* LuNi2B2 (C2/c): r²SCAN Lu 5d PDOS at E_F (states/eV/Lu atom) 0.50, Lu 4f PDOS at E_F (states/eV/Lu atom) 0.004, Ni 3d PDOS at E_F (states/eV/Ni atom) 0.48, B 2p PDOS at E_F (states/eV/B atom) 0.30
* Cd2K2OSe2 (C2/m), T = 300 K: r²SCAN+rVV10 force from third-order IFCs as % of that from second-order IFCs at classical thermal displacements 25, percentage contribution of four-phonon processes to the scattering of heat-carrying phonons 14, percent of lattice heat conduction due to interband phonon tunneling 12
* Mo2NbW (Imm2): PET-OMAD-S (machine-learned potential) average volume per atom 15.9 Å³/atom
* Mg2MoN4Zn (I-42m): HSE electronic dielectric constant 5.33, real part of the refractive index 2.31, birefringence 0.194, reflectance in the transparent region below the gap 0.156, α_e 14.2 Å³ per formula unit
* LaPdZn2Si (Imm2): r²SCAN average volume per atom 18.8 Å³/atom
* ordered LiIn0.5Al0.5F3 (Imm2): r²SCAN hull distance 57 meV atom⁻¹, cohesive energy per atom 4.59 eV atom⁻¹, mass density 3.49 g/cm3
* EuSn3 (Pm-3m): r²SCAN unscreened free-electron (Drude) plasma energy 4.41 eV, smallest principal Drude plasma energy ħω_p 4.18 eV, lowest plasmon energy 13.79 eV, localized surface plasmon resonance quality factor −ε_1/ε_2 at 633 nm 0.94, solar absorptance α_s (opaque) 22 %, T_vis of a 10 nm film 16 %
* strontium-intercalated graphite (C6Sr): r²SCAN DOS at the Fermi level 0.23 per eV per atom
* HfPt8 (I4/mmm): GFN1-xTB (tight binding) minimum optical phonon frequency ω_min at the Γ point (imaginary modes negative) 61.56 1/cm
* Ca2S6TaTl3 (C2/m): r²SCAN+rVV10 m_h* (11° from c*) 0.16 m_0, valence-band hole effective mass at an angle of 11° to a 0.48 m_0, hole effective mass along [010] 0.56 m_0
* Rh3W (P6_3/mmc), T = 600 K: r²SCAN median free path ℓ of the phonons that carry heat 9.7 nm, median speed of heat-carrying phonons 2.3 km s⁻¹, thermal-conductivity-weighted median phonon lifetime 4.9 ps
* ZnSO4 (Pnma), Li on Zn's site, in the growth that favours it most: r²SCAN with HSE06 band edges (remark: further charges may be stable; By its imaginary polar vibration the perfect crystal would distort at 0 K, and these numbers are for the undistorted form) defect formation energy at the valence band maximum (q = 0) 1.02 eV, defect formation energy at the valence band maximum (q = -1) 2.44 eV